{"compound": "Sr2(CN2)Cl2", "space_group": "C2/m", "method": "r2SCAN", "net magnetic moment [μB/formula unit]": 0.00}
{"compound": "Mn4CoZnN2", "space_group": "P-6m2", "method": "r2SCAN", "net magnetic moment [μB/formula unit]": 0.00}
{"compound": "SrPd₅Ge₃", "space_group": "Cmcm", "method": "r2SCAN", "total magnetic moment [μB/formula unit]": 0.00}
{"compound": "GdVO₄", "space_group": "I4₁/amd", "method": "vdW-DF-cx", "remark": "in its own antiferromagnetic order", "magnetic moment [μB per formula unit]": 0.00}
{"compound": "MnGeO4", "space_group": "Cmmm", "method": "revPBE", "net magnetic moment [μB/formula unit]": 0.00}
{"compound": "Fe2C", "space_group": "Pnnm", "method": "r2SCAN", "total spin moment [μB/formula unit]": 3.73}
{"compound": "MoOCl₂", "space_group": "C2/m", "method": "B3LYP", "remark": "it relaxed far from the starting structure; in its own antiferromagnetic order", "magnetic moment [μB/formula unit]": 0.00}
{"compound": "Ag₄CrSn₃Te₈", "space_group": "R-3m", "method": "r2SCAN", "remark": "the magnetic order is undecided", "total magnetic moment [μB per formula unit]": 3.18}
{"compound": "Ag₃Ge₂Si₃P₆", "space_group": "I-43m", "method": "r2SCAN", "total spin moment [μB/formula unit]": 0.00}
{"compound": "Ti₂Ru", "space_group": "P-3m1", "method": "PBEsol", "remark": "another spin order may be lower", "total spin moment [μB per formula unit]": 0.76}
{"compound": "Ti₃Cr₂N₅", "space_group": "C2/m", "method": "rVV10", "remark": "another spin order may be lower", "total magnetic moment [μB per formula unit]": 3.86}
{"compound": "wolframite-type NiMoO4", "space_group": "P2/c", "method": "HSE06", "total spin moment [μB per formula unit]": 0.00}
{"compound": "β-Ca₃N₂", "method": "r2SCAN", "net magnetic moment [μB per formula unit]": 0.00}
{"compound": "ScZrNb₂N₄", "space_group": "R-3m", "method": "r2SCAN", "net magnetisation per formula unit [Bohr magnetons]": 0.00}
{"compound": "Ti₂CoCu", "space_group": "P4/nmm", "method": "BLYP", "remark": "another spin order may be lower", "total spin moment [μB/formula unit]": 1.10}
{"compound": "Ca7Zn24PdO32", "space_group": "P1", "method": "B3LYP", "remark": "the magnetic order is undecided", "magnetic moment [μB/formula unit]": 2.00}
{"compound": "HfTaCoSi2", "space_group": "I-4m2", "method": "LDA", "magnetic moment per formula unit [μB]": 0.00}
{"compound": "Zn₂Cr₃SbO₈", "space_group": "C2/m", "method": "PBE+U", "remark": "another spin order may be lower", "net magnetic moment [μB/formula unit]": 3.00}
{"compound": "RbBiO₂", "space_group": "C2/c", "method": "r2SCAN", "magnetic moment per formula unit [μB]": 0.00}
{"compound": "SrNbO₃", "space_group": "Imma", "method": "r2SCAN", "net magnetic moment [μB per formula unit]": 0.00}
{"compound": "Cd₇ZnTe₈", "space_group": "F-43m", "method": "r²SCAN+rVV10", "magnetic moment [μB per formula unit]": 0.00}
{"compound": "CuAlTe₂", "space_group": "I-42d", "method": "HSE06+D3", "total spin moment per formula unit [μB]": 0.00}
{"compound": "KAuCl3", "space_group": "I4/mmm", "method": "HSEsol", "net magnetisation per formula unit [Bohr magnetons]": 0.00}
{"compound": "La3InC", "space_group": "Pm-3m", "method": "r2SCAN", "net magnetic moment [μB per formula unit]": 0.00}
{"compound": "Mg₂Cu₃O₅", "space_group": "Imm2", "method": "PBE", "remark": "another spin order may be lower", "magnetic moment [μB/formula unit]": 3.0}
{"compound": "Sr₁₆SnGe₁₅O₄₈", "space_group": "Fm-3m", "method": "r²SCANh", "total spin moment [μB/formula unit]": 0.00}
{"compound": "MnPd₂Sn", "space_group": "Fm-3m", "method": "HSE06", "magnetic moment [μB per formula unit]": 4.55}
{"compound": "VNi3Te8", "space_group": "C2/m", "method": "HSE06", "remark": "another spin order may be lower", "total magnetic moment [μB per formula unit]": 2.44}
{"compound": "FeCoPt₂", "space_group": "I-4m2", "method": "r2SCAN", "magnetic moment [μB/formula unit]": 5.90}
{"compound": "AuCl", "space_group": "Ibam", "method": "r²SCAN+rVV10", "magnetic moment [μB per formula unit]": 0.00}
{"compound": "La₅B₂N₆", "space_group": "C2/m", "method": "r²SCAN+rVV10", "magnetic moment per formula unit [μB]": 0.00}
{"compound": "B₂N₂Se", "space_group": "P1", "method": "r2SCAN", "total magnetic moment [μB per formula unit]": 0.00}